V2MoI6 (P-31m) by r2SCAN+U+rVV10 -> cell volume 293.2 Å³, number of atoms in the cell 9
Au2HfAl (Fm-3m) by PBEsol -> volume of the unit cell (Z = 4) 279.8 Å³, volume per atom 17.49 Å³
Sc2Mn3Zn4 (Fmmm) by r2SCAN+rVV10 -> unit-cell volume (Z = 4) 508.7 Å³
InSb-I by PBE+D4 -> volume of the conventional unit cell (Z = 4) 282.4 Å³